r2SCAN+D3(BJ) run on NbAlAs2Cl2 (space group P2/m, monoclinic) finished: volume of the unit cell = 124.3 Å³, number of formula units Z = 1
DFT (PBEsol) run on ScO (space group R-3m, rhombohedral) finished: volume of the unit cell (hexagonal axes, Z = 6) = 167.5 Å³
DFT (r2SCAN) run on Zr6CN (space group P-31c, trigonal) finished: volume of the unit cell (16 atoms) = 299.5 Å³, volume per atom = 18.72 Å³
MACE-MPA-0+D3(BJ) (machine-learned potential) run on Y2MgZrO6 (space group P21/c) finished: volume of the unit cell = 246.5 Å³, number of formula units Z = 2
DFT (r2SCAN) run on AlScNa2S4 (space group P2/m, monoclinic) finished: volume of the unit cell = 151.8 Å³, number of atoms in the cell = 8
MACE-MPA-0 (machine-learned potential) run on In2ScN3 (space group P-3m1, trigonal) finished: volume of the unit cell (Z = 1) = 75.00 Å³
MACE-MPA-0 (machine-learned potential) run on Ni3Pt2CoFe2 (space group Pmmm, orthorhombic) finished: volume of the unit cell (Z = 1) = 100.6 Å³, volume per atom = 12.58 Å³
r2SCAN+rVV10 run on Sn2Mo15Se19 (space group R-3c, rhombohedral) finished: volume of the unit cell (hexagonal axes, 216 atoms) = 4714 Å³
vdW-DF3-opt1 run on ReWTa4 (space group P4/mmm, tetragonal) finished: volume of the unit cell = 100.8 Å³, number of formula units Z = 1
PET-OMat-S (machine-learned potential) run on In2Li (space group P-3m1, trigonal) finished: volume of the unit cell = 70.47 Å³, number of atoms in the cell = 3
DFT (r2SCAN) run on NiSbO4 (space group I4_1md, tetragonal) finished: volume of the unit cell (Z = 4) = 251.9 Å³, volume per atom = 10.50 Å³
SevenNet-0 (machine-learned potential) run on CoS2 (space group Pa-3) finished: volume of the unit cell (12 atoms) = 166.9 Å³, volume per atom = 13.91 Å³
DFT (r2SCAN) run on Zr8N7 (space group C2/m, monoclinic) finished: volume of the unit cell (30 atoms) = 386.7 Å³
r2SCAN+D3(BJ)-ATM run on MgIn2GeN4 (space group I-42m) finished: volume of the unit cell = 216.0 Å³, number of formula units Z = 2
DFT (r2SCAN) run on Hf4CS (space group P6_3/mmc, hexagonal) finished: volume of the unit cell (Z = 2) = 212.5 Å³
MACE-MPA-0 (machine-learned potential) run on In2GaB2As5 (space group Cm, monoclinic) finished: volume of the unit cell = 428.9 Å³, number of formula units Z = 2